Simulation summary

r²SCAN+rVV10 and r²SCAN predicts that Ca<sub>3</sub>TeSe<sub>2</sub> (space group P-3m1, #164) has a mean polar LO phonon energy of 31 meV.
DFT-PBEsol predicts that AlB<sub>4</sub>N<sub>5</sub> (space group R3m, #160) (-1% (0001) biaxial strain) has a calculated E<sub>g</sub> of 2.4 eV.